According to r2SCAN+rVV10, Au2Se in Pn-3m has a B0 of 69 GPa.
At the r2SCAN level, Sc3Ir4Al in Pmmm shows a B0 of 194 GPa.